First-principles data

We ran rVV10 on W3Se2Te4 (P-6m2) and found that its cell volume (9 atoms) is 229.0 Å³ and its volume per atom is 25.44 Å³.
We ran r²SCAN on ZnDyPO (R-3m) and found that its cell volume (hexagonal axes, Z = 6) is 392.2 Å³.
We ran HSE on AgScSe2 (P2_12_12_1) and found that its cell volume (16 atoms) is 358.9 Å³.
When rubidium tantalate (R3m) is calculated with r²SCAN, the cell volume (hexagonal axes, 15 atoms) is 199.5 Å³.
When Na2Ag2Cl3Br (Pmm2) is calculated with MACE-MPA-0 (machine-learned potential), the cell volume is 190.2 Å³, the number of atoms in the cell is 8 and the volume per atom is 23.77 Å³.
We ran PET-MAD-S 1.6 (machine-learned potential) on AlZn2Ca4 (R-3m) and found that its cell volume (hexagonal axes) is 592.6 Å³, its number of formula units Z is 3 and its volume per atom is 28.22 Å³.
We ran r²SCAN on Ta7Ca6N14 (R-3) and found that its cell volume (hexagonal axes) is 1000 Å³, its number of formula units Z is 3 and its volume per atom is 12.35 Å³.
When CaSn2Te3 (P-3m1) is calculated with GGA-PBEsol, the cell volume (Z = 1) is 189.2 Å³.